Crystal  Space group  Method  Result
PdCuIn2  Fm-3m  HSE12s  cell volume V (16 atoms) 276.0 Å³
MgAs2P2  P41212  r2SCAN+rVV10  unit cell volume (20 atoms) 426.2 Å³
InGaAsSb  Pm  DFT-r2SCAN  unit cell volume 230.2 Å³; number of formula units Z 2
Ga2TeS2  I4_1md  DFT-r2SCAN  conventional cell volume (Z = 4) 521.2 Å³
Cs2CaMnBr6  P-3m1  DFT-HSE06  conventional cell volume (Z = 1) 372.6 Å³; volume per atom 37.26 Å³
ScSi(SH)S3  Cm  r2SCAN+rVV10  unit cell volume 292.7 Å³; number of atoms in the cell 14; volume per atom 20.91 Å³
Mn2Cu7P3  P-3c1  DFT-PBE  unit cell volume (24 atoms) 304.1 Å³
NaFeO2  P41212  r2SCAN+U  volume of the conventional unit cell (16 atoms) 222.2 Å³
AgCuSnBi  P3m1  DFT-PBE  unit cell volume (Z = 1) 92.35 Å³; volume per atom 23.09 Å³
HgSnF6  R-3  DFT-PBEsol  unit cell volume (hexagonal axes) 378.8 Å³; number of atoms in the cell 24
GeSiO4  P321  revPBE+D3(BJ)  cell volume 197.5 Å³; number of formula units Z 2; volume per atom 16.46 Å³
Gd2WO6  P2/c  DFT-r2SCAN  unit cell volume (Z = 4) 464.0 Å³
CdZn5S6  R3m  vdW-DF2  unit cell volume (hexagonal axes) 814.6 Å³; number of atoms in the cell 36; volume per atom 22.63 Å³
Sr4GaRuO8  Cmmm  DFT-r2SCAN  unit cell volume (28 atoms) 381.1 Å³
ordered NaCd0.5Zn0.5P  P-6m2  PET-OMat-S (machine-learned potential)  unit cell volume 134.8 Å³; number of atoms in the cell 6
Ti5GaSn3  P6_3/mcm  DFT-r2SCAN  unit-cell volume 325.3 Å³; number of atoms in the cell 18; volume per atom 18.07 Å³
LaPdGe2Sn  I4mm  DFT-HSE06  cell volume 220.2 Å³; number of formula units Z 2
YZr2Se  P4/nmm  DFT-r2SCAN  volume of the unit cell (Z = 2) 194.0 Å³
TaVO5  Pmn2_1  DFT-PBEsol  volume of the unit cell 180.6 Å³; number of formula units Z 2; volume per atom 12.90 Å³
Zn3Ge2  P4/mbm  DFT-PBE  unit-cell volume 183.8 Å³; number of atoms in the cell 10
Cs2AgTlCl2F4  I4/mmm  r2SCAN+SOC  unit-cell volume 468.4 Å³; number of formula units Z 2; volume per atom 23.42 Å³
Yb3SbN  Pm-3m  DFT-r2SCAN  volume of the conventional unit cell 108.1 Å³; number of formula units Z 1
MoCrO6  Amm2  vdW-DF-cx  unit cell volume (Z = 2) 219.7 Å³
AlB3N4  P-6m2  SevenNet-l3i5+D3(BJ) (machine-learned potential)  conventional cell volume 93.78 Å³; number of atoms in the cell 8
Hg2SSe  P-4m2  DFT-PBEsol  unit cell volume 108.9 Å³; number of formula units Z 1
NbCo5  Cmmm  MACE-MPA-0 (machine-learned potential)  unit cell volume (12 atoms) 142.7 Å³
BaLa2Ag3  P4/mmm  vdW-DF2  cell volume 192.4 Å³; number of atoms in the cell 6
LaZnIn  C2/m  DFT-r2SCAN  unit-cell volume 305.2 Å³; number of atoms in the cell 12; volume per atom 25.44 Å³
FeNi2Zn  Pmmm  DFT-r2SCAN  volume of the unit cell (Z = 1) 45.88 Å³
Y2ZnAl  P4/mmm  MS1  unit cell volume 92.57 Å³; number of atoms in the cell 4
K2PmHoTe4  P2/m  r2SCAN+rVV10  volume of the unit cell (8 atoms) 283.8 Å³
Nb2WMoC4  P3m1  PET-OMat-S (machine-learned potential)  cell volume V 88.76 Å³; number of formula units Z 1